crystal & space group & functional & remark & result \\
\hline
rhombohedral ordered Mg$_{0.4}$Cd$_{0.6}$S$_{0.2}$Se$_{0.8}$ & R3m & r²SCAN & - & unit cell volume (hexagonal axes, 30 atoms) 812.2 Å³ \\
tetragonal strontium iridium copper oxide (Sr$_2$IrCuO$_6$) & I4/m & SevenNet-0 (machine-learned potential) & not the ground state; doubtful: it relaxed to a cell whose proportions differ from the given one's by over 8% & unit cell volume 252.8 Å³; number of atoms in the cell 20 \\
orthorhombic barium erbium zinc oxide (BaEr$_2$ZnO$_5$) & Pnma & PBE0 & - & volume of the conventional unit cell (Z = 4) 484.9 Å³ \\
Nb2HfC3 & Immm & SOGGA & - & cell volume 135.4 Å³; number of formula units Z 2 \\
cubic copper zinc telluride (CuZn$_3$Te$_4$) & P$\bar{4}$3m & r²SCAN+rVV10 & - & unit-cell volume 216.9 Å³; number of atoms in the cell 8 \\
gamma-TiCu & P4/nmm & EAM (force field) & - & volume of the conventional unit cell 59.39 Å³; number of atoms in the cell 4 \\
cubic PdAuIn$_2$ intermetallic & Fm$\bar{3}$m & LDA & - & cell volume 283.6 Å³; number of formula units Z 4 \\
tetragonal cesium manganese phosphide (CsMnP) & P4/nmm & r²SCAN+rVV10 & - & cell volume (6 atoms) 157.9 Å³; volume per atom 26.31 Å³ \\
cubic AsS$_2$ & Pa$\bar{3}$ & r²SCAN+D3(BJ) & - & cell volume 226.4 Å³; number of formula units Z 4 \\
cubic aluminum antimonide (AlSb) & F$\bar{4}$3m & PBE+D3(BJ) & - & conventional cell volume (8 atoms) 235.8 Å³; volume per atom 29.48 Å³ \\
orthorhombic FeCo$_4$Ga$_3$ intermetallic & Pmmm & MACE-MPA-0 (machine-learned potential) & - & unit cell volume 95.43 Å³; number of atoms in the cell 8; volume per atom 11.93 Å³ \\
orthorhombic BAl$_3$P$_4$ & Amm2 & PET-OMat-S (machine-learned potential) & - & volume of the conventional unit cell 295.4 Å³; number of atoms in the cell 16 \\